Calculated properties

At the r²SCAN level, Y3Zr3IrTe2 (space group P-62m) shows an energy above the convex hull of 70 meV/atom, a cohesive energy E_c of 5.48 eV/atom, a DOS at E_F of 0.79 per eV per atom, a Sommerfeld parameter γ from the bare DOS at E_F of 16.65 mJ/(mol K²), a density of 7.45 g/cc and a spin-orbit-corrected formation energy per atom of -0.910 eV/atom.

According to r2SCAN+DMFT at 600 K with a fixed double counting, C2Mn2Ti2W (space group I4/mmm, No. 139) (double counting: fixed, bands: r2scan, kelvin: 600) has a smaller of the magnetic-ion shares of the valence and conduction band edge states in DMFT, taken as 0 when no gap exists or a wide band sets it of 0.00 % and an electronic heat capacity coefficient by DMFT of 20.3 mJ/(mol K²).